{"compound": "P213 RuSi(100) on R-3m BaGeF6(01-12)", "method": "r2SCAN+rVV10", "interface separation energy [J/m^2]": 0.484, "shortest nearest-neighbor distance across the interface [angstrom]": 1.93, "dipole-induced potential shift at the interface [eV]": 0.649}
{"compound": "PtCu2Zn6", "space_group": "P-3m1", "method": "DFT-r2SCAN", "unscreened Drude ħω_p [eV]": 7.49, "lowest unscreened intraband plasma energy over electric-field directions [eV]": 6.70, "lowest plasmon energy [eV]": 13.22, "Q_LSP (−ε′/ε″) at 633 nm": 0.87, "solar absorptance αs (opaque) [%]": 26, "T_lum (film thickness 10 nm) [%]": 24}
{"compound": "Cu3P11", "space_group": "Cm", "method": "DFT-HSE06", "calculated electronic band gap [eV]": 1.4}
{"compound": "Zn2SnSiAs4", "space_group": "I-42m", "system": "+1.6% biaxial strain in the (001) plane, other dimensions held", "method": "HISS", "calculated electronic band gap [eV]": 1.0}
{"compound": "EuZnSbF", "system": "(100) surface slab, about 8 Å thick, with P for the outermost Sb", "method": "DFT-r2SCAN", "calculated electronic band gap [eV]": 0.4}
{"compound": "CaCu(SeO3)2", "space_group": "C2/c", "method": "r2SCAN and HSE06", "frequency ω of the strongest infrared-active mode [cm-1]": 646, "absolute infrared intensity of the most intense band [km/mol]": 1775, "IR intensity summed over all modes [km/mol]": 5274, "highest polar longitudinal optical phonon frequency [cm-1]": 877}
{"compound": "LaPdSi3", "space_group": "I4mm", "method": "DFT-r2SCAN", "lightness (L*)": 79, "a*": 0.00, "color parameter b*": 1, "CIELAB chroma C*": 1}
{"compound": "Bi2In2Se5", "space_group": "P-3m1", "method": "r2SCAN+rVV10", "density ρ [g/cc]": 6.55, "energy above the lowest-energy combination of other phases [meV/atom]": 14, "cohesive energy of the solid [eV/atom]": 3.18}
{"compound": "ZrSi2", "space_group": "Cmcm", "method": "rVV10", "elastic stiffness constant C33 [GPa]": 264, "elastic stiffness constant C44 [GPa]": 99.1, "elastic stiffness constant C66 [GPa]": 103}
{"compound": "Tl2Ag2F7", "space_group": "Cmmm", "method": "DFT-r2SCAN", "DOS at EF with SOC [per eV per atom]": 0.11}
{"compound": "zinc-blende SiGe", "system": "C_{Si}-F_{i}, an ordered alloy", "method": "DFT-HSE06", "remark": "C_Si–F_i(+1) can rearrange into a lower defect; the host may rearrange around C_Si–F_i(0)", "metastable (+1/0) CTL above the VBM [eV]": 0.75, "metastable (+1/0) CTL below the CBM [eV]": 0.34}
{"compound": "PtO", "space_group": "P4_2/mmc", "method": "DFT-r2SCAN", "electric field gradient (EFG) Vzz at oxygen nuclei [×10²¹ V/m²]": 1.39, "asymmetry parameter of the electric field gradient at O": 0.00, "magnitude of CQ(O) [MHz]": 0.859, "highest nuclear quadrupole resonance frequency of oxygen [MHz]": 0.258}
{"compound": "TlMnF6", "space_group": "P-1", "method": "r2SCAN+U shifted to the HSE06 gap", "direct absorption onset at α = 1 μm⁻¹ [eV]": 4.28, "calculated absorption edge offset above Eg [eV]": 1.03, "direct absorption onset at α = 10 μm⁻¹ [eV]": 4.44, "absorption coefficient at 589 nm from direct transitions [per μm]": 0.00, "photovoltaic efficiency limit of a 0.5 μm film from direct optical transitions [%]": 0.3}
{"compound": "Li3Pd2H7", "space_group": "I4/mmm", "system": "spin-orbit: if heavy", "method": "isotropic Eliashberg theory in r2SCAN", "Tc (isotropic Migdal–Eliashberg) [K]": 1.2}
{"compound": "Sr2Mn2O4Se", "space_group": "Pnma", "system": "at 300 K", "method": "DFT-r2SCAN", "median mean free path (MFP) of heat-conducting phonons [nm]": 27, "v_median of heat-carrying phonons [km/s]": 2.3, "κ-weighted median phonon relaxation time [ps]": 11}
{"compound": "Ta2V3Mo3", "space_group": "Immm", "method": "DFT-r2SCAN", "5d-projected electron count per Ta site in the occupied bands": 4.1, "normalized first moment of the occupied Ta 5d projected density of states about EF [eV]": -1.96, "3d-projected electron count per V site in the occupied bands": 3.9, "normalized first moment of the occupied V 3d projected density of states about EF [eV]": -1.53, "4d-projected electron count per Mo site in the occupied bands": 5.4, "normalized first moment of the occupied Mo 4d projected density of states about EF [eV]": -2.08}
{"compound": "K2ZnSiTe4", "space_group": "C2/c", "method": "DFT-HSE06", "calculated smallest valence-to-conduction band separation at the same k-point [eV]": 1.77}
{"compound": "NbSe2(0001)/Be(10-11) interface, fit 3", "method": "r2SCAN+rVV10", "interface separation energy [J/m^2]": 0.752, "shortest nearest-neighbor distance across the interface [angstrom]": 2.22, "work function of the film minus that of the substrate [eV]": 0.626}
{"compound": "CdAl4As4S", "space_group": "R3m", "method": "DFT-r2SCAN", "heat of formation [eV/atom]": -0.7}
{"compound": "Zr2VTe4", "space_group": "C2/m", "method": "r2SCAN+rVV10", "plasma energy [eV]": 1.95, "vF,rms [×10⁵ m/s]": 3.33, "interconnect figure of merit ρλ [×10⁻¹⁶ Ω m²]": 45.0, "lowest plasma frequency ωp [eV]": 1.38, "ωp,max [eV]": 2.19, "ρλ product along the best axis [×10⁻¹⁶ Ω m²]": 35.6}
{"compound": "WMnRuGa", "space_group": "F-43m", "method": "DFT-r2SCAN", "interband imaginary permittivity ε″ at 0.5 eV": 0.25, "interband imaginary permittivity ε″ at 0.75 eV": 0.53, "interband imaginary permittivity ε″ at 1 eV": 3.7, "interband imaginary permittivity ε″ at 1.25 eV": 11, "interband imaginary permittivity ε″ at 1.5 eV": 22, "interband imaginary permittivity ε″ at 2 eV": 36}
{"compound": "C16H8F8I4S2", "space_group": "P-1", "method": "r2SCAN+rVV10", "conduction-band effective mass [m₀]": 0.92}
{"compound": "Ti2Ru", "space_group": "Cmcm", "method": "PET-OMAD-S (machine-learned potential)", "cell volume per atom [A^3/atom]": 15}
{"compound": "C13H12Br2N2OZn", "space_group": "P-1", "method": "r2SCAN+rVV10 shifted to the HSE06 gap", "direct absorption onset at α = 1 μm⁻¹ [eV]": 3.28, "calculated absorption edge offset above Eg [eV]": 0.02, "direct absorption onset at α = 10 μm⁻¹ [eV]": 3.38, "absorption coefficient at 589 nm from direct transitions [per μm]": 0.00, "photovoltaic efficiency limit of a 0.5 μm film from direct optical transitions [%]": 2.4}